First-principles data

formula	space group	theory	result
WMoN2Cl2	#187	vdW-DF-cx	conventional cell volume 81.41 Å³; number of formula units Z 1
ZrGeTe	#129	PET-OMat-S+D3(BJ) (machine-learned potential)	conventional cell volume 126.3 Å³; number of atoms in the cell 6
Mn-Pd-Cu compound Mn2Pd6Cu	#136	r²SCAN	conventional cell volume (Z = 2) 261.0 Å³; volume per atom 14.50 Å³
thallium copper titanium sulfide (TlCuTiS3)	#36	r2SCAN+rVV10	conventional cell volume 479.5 Å³; number of atoms in the cell 24
CuAu-type InGaAs2	-	PBE	conventional cell volume 106.5 Å³; number of formula units Z 1; volume per atom 26.62 Å³
mercury zinc telluride (HgZnTe2)	#156	Stillinger-Weber (force field)	conventional cell volume (4 atoms) 123.5 Å³; volume per atom 30.88 Å³
La3Ru2Sn2	Immm	r²SCAN	conventional cell volume 389.6 Å³; number of atoms in the cell 14
LaRh4In4	P4/nmm	r²SCAN	conventional cell volume (Z = 2) 351.7 Å³; volume per atom 19.54 Å³
Ag2CdSiSSe3	#8	HSE12	conventional cell volume (Z = 2) 398.9 Å³
Nb-Co compound NbCo	#10	PBEsol	conventional cell volume 81.61 Å³; number of atoms in the cell 6
h-TiAl2	-	EAM (force field)	conventional cell volume 199.3 Å³; number of formula units Z 4
Al3PN2	#156	PBEsol	conventional cell volume (Z = 1) 79.09 Å³; volume per atom 13.18 Å³
Li2IrGa	F-43m	r²SCAN	conventional cell volume 211.2 Å³; number of formula units Z 4
Ca-Sn compound CaSn6	#166	r²SCAN	conventional cell volume (hexagonal axes) 711.1 Å³; number of atoms in the cell 21; volume per atom 33.86 Å³
strontium gallium nitride (Sr6Ga5N)	#167	r²SCAN	conventional cell volume (hexagonal axes) 1987 Å³; number of formula units Z 6
In-Sn compound In4Sn	#12	PBEsol	conventional cell volume (10 atoms) 257.3 Å³
Cs2SiAsP	#46	r²SCAN	conventional cell volume (Z = 4) 696.6 Å³
Ga4SbAsBi2	#82	HSE06	conventional cell volume (16 atoms) 459.6 Å³
Hf2ZrB6	P6/mmm	r²SCAN	conventional cell volume 90.09 Å³; number of atoms in the cell 9
InAlPSb	#156	PBE	conventional cell volume 111.8 Å³; number of formula units Z 1; volume per atom 27.95 Å³
wurtzite GaN	P63mc	LDA	conventional cell volume 44.36 Å³; number of formula units Z 2
Sm-Ir-Ga compound Sm2Ir2Ga	#71	r²SCAN	conventional cell volume 208.6 Å³; number of atoms in the cell 10
Be2Si5O12	C2	r²SCAN	conventional cell volume (Z = 2) 433.6 Å³
titanium nickel arsenide (Ti2Ni3As4)	#11	r2SCAN+rVV10	conventional cell volume (Z = 2) 263.9 Å³